DFT results

Within HSE06 with spin–orbit coupling, electrons in LiBa2Si3 [Fddd] is found to have a (PF/τ)_max (300 K) of 13 ×10¹⁰ W/(m K² s), a (PF/τ)_max (600 K) of 23 ×10¹⁰ W/(m K² s) and a (PF/τ)_max (900 K) of 31 ×10¹⁰ W/(m K² s).
Electron transport in triclinic Hf<sub>7</sub>ZrO<sub>16</sub> [P1] was studied in r2SCAN with spin–orbit coupling, where its (PF/τ)_max (300 K) equals 9.4 ×10¹⁰ W/(m K² s), its (PF/τ)_max (600 K) equals 14 ×10¹⁰ W/(m K² s) and its (PF/τ)_max (900 K) equals 15 ×10¹⁰ W/(m K² s).
Within HSE06 with spin–orbit coupling, p-type conduction in rhombohedral Cu<sub>3</sub>NbTe<sub>3</sub>S [R3m] is found to have a max. power factor/τ (Seebeck magnitude ≥ 100 μV/K, T = 300 K) of 2.5 ×10¹⁰ W/(m K² s), a max. power factor/τ (Seebeck magnitude ≥ 100 μV/K, T = 600 K) of 6.8 ×10¹⁰ W/(m K² s) and a max. power factor/τ (Seebeck magnitude ≥ 100 μV/K, T = 900 K) of 23 ×10¹⁰ W/(m K² s).
Within HSE06 with spin–orbit coupling, electrons in Mg(IO3)2 [P21] is found to have a (PF/τ)_max (300 K) of 12 ×10¹⁰ W/(m K² s), a (PF/τ)_max (600 K) of 23 ×10¹⁰ W/(m K² s) and a (PF/τ)_max (900 K) of 29 ×10¹⁰ W/(m K² s).
Electron transport in tetragonal ZnIn<sub>2</sub>SnSb<sub>4</sub> [I-42m] was studied in r2SCAN with spin–orbit coupling (remark: The undoped crystal's own electrons and holes change the coefficient by 10 μV/K or more up to 10¹⁹ per cm³ at 600 K and up to 10¹⁹ at 900 K, and the second set's often at heavier doping and lower temperature too. Those values hang on the gap, and on giving electrons and holes the same relaxation time. r2SCAN usually makes a gap too narrow. HSE06 gives these bands a gap of 0.22 eV), where its max. power factor/τ (Seebeck magnitude ≥ 100 μV/K, T = 300 K) equals 3.4 ×10¹⁰ W/(m K² s) and its max. power factor/τ (Seebeck magnitude ≥ 100 μV/K, T = 600 K) equals 17 ×10¹⁰ W/(m K² s).
Electron transport in L12 HoAl<sub>3</sub> was studied in r2SCAN with spin–orbit coupling (remark: The undoped crystal's own electrons and holes change the coefficient by 10 μV/K or more up to 10²¹ per cm³ at 300 K, up to 10²¹ at 600 K and up to 10²¹ at 900 K, and the second set's often at heavier doping and lower temperature too. Those values hang on the overlap, and on giving electrons and holes the same relaxation time. r2SCAN can close a real gap. In the DFT code and without spin-orbit coupling, HSE06 gives these bands no gap), where its (PF/τ)_max (600 K) equals 0.0044 ×10¹⁰ W/(m K² s) and its (PF/τ)_max (900 K) equals 0.11 ×10¹⁰ W/(m K² s).
Within r2SCAN with spin–orbit coupling, electron transport in monoclinic CaGa<sub>4</sub>O<sub>7</sub> [C2/c] is found to have a (PF/τ)_max (300 K) of 2.5 ×10¹⁰ W/(m K² s), a (PF/τ)_max (600 K) of 7.0 ×10¹⁰ W/(m K² s) and a (PF/τ)_max (900 K) of 13 ×10¹⁰ W/(m K² s).
Within r2SCAN with spin–orbit coupling, electron transport in 2H-WSe<sub>2</sub> (remark: The undoped crystal's own electrons and holes change the coefficient by 10 μV/K or more up to 10¹⁸ per cm³ at 900 K, and the second set's often at heavier doping and lower temperature too. Those values hang on the gap, and on giving electrons and holes the same relaxation time. r2SCAN usually makes a gap too narrow. HSE06 gives these bands a gap of 1.40 eV) is found to have a (PF/τ)_max (300 K) of 18 ×10¹⁰ W/(m K² s), a (PF/τ)_max (600 K) of 51 ×10¹⁰ W/(m K² s) and a (PF/τ)_max (900 K) of 83 ×10¹⁰ W/(m K² s).
Within HSE06 with spin–orbit coupling, electron transport in monoclinic Zn<sub>3</sub>Sb<sub>2</sub> [C2/m] is found to have a (PF/τ)_max (300 K) of 4.7 ×10¹⁰ W/(m K² s), a (PF/τ)_max (600 K) of 12 ×10¹⁰ W/(m K² s) and a (PF/τ)_max (900 K) of 33 ×10¹⁰ W/(m K² s).
Electron transport in rhombohedral LaBiO<sub>3</sub> [R3c] was studied in r2SCAN with spin–orbit coupling, where its (PF/τ)_max (300 K) equals 20 ×10¹⁰ W/(m K² s), its (PF/τ)_max (600 K) equals 32 ×10¹⁰ W/(m K² s) and its (PF/τ)_max (900 K) equals 38 ×10¹⁰ W/(m K² s).
Electron transport in ε-Bi<sub>2</sub>O<sub>3</sub> was studied in r2SCAN with spin–orbit coupling, where its (PF/τ)_max (600 K) equals 14 ×10¹⁰ W/(m K² s) and its (PF/τ)_max (900 K) equals 24 ×10¹⁰ W/(m K² s).
Electrons in Sr2MgAsP [Cmc21] was studied in HSE06 with spin–orbit coupling, where its max. power factor/τ (Seebeck magnitude ≥ 100 μV/K, T = 300 K) equals 3.9 ×10¹⁰ W/(m K² s), its max. power factor/τ (Seebeck magnitude ≥ 100 μV/K, T = 600 K) equals 14 ×10¹⁰ W/(m K² s) and its max. power factor/τ (Seebeck magnitude ≥ 100 μV/K, T = 900 K) equals 31 ×10¹⁰ W/(m K² s).
Electron transport in rhombohedral GaAl(BO<sub>3</sub>)<sub>2</sub> [R-3] was studied in r2SCAN with spin–orbit coupling, where its (PF/τ)_max (300 K) equals 7.0 ×10¹⁰ W/(m K² s), its (PF/τ)_max (600 K) equals 18 ×10¹⁰ W/(m K² s) and its (PF/τ)_max (900 K) equals 28 ×10¹⁰ W/(m K² s).
Within HSE06 with spin–orbit coupling, electrons in Ca3UO6 [R-3] (remark: The electrons are so heavy that they may hop rather than move in bands, which the calculation assumes) is found to have a (PF/τ)_max (300 K) of 0.62 ×10¹⁰ W/(m K² s), a (PF/τ)_max (600 K) of 0.34 ×10¹⁰ W/(m K² s) and a (PF/τ)_max (900 K) of 0.23 ×10¹⁰ W/(m K² s).
Within HSE06 with spin–orbit coupling, p-type conduction in monoclinic MgWO<sub>4</sub> [P2/c] is found to have a (PF/τ)_max (300 K) of 9.4 ×10¹⁰ W/(m K² s), a (PF/τ)_max (600 K) of 26 ×10¹⁰ W/(m K² s) and a (PF/τ)_max (900 K) of 38 ×10¹⁰ W/(m K² s).
P-type conduction in rhombohedral InNbO<sub>3</sub> [R-3] was studied in HSE06 with spin–orbit coupling, where its (PF/τ)_max (300 K) equals 3.0 ×10¹⁰ W/(m K² s), its (PF/τ)_max (600 K) equals 8.2 ×10¹⁰ W/(m K² s) and its (PF/τ)_max (900 K) equals 14 ×10¹⁰ W/(m K² s).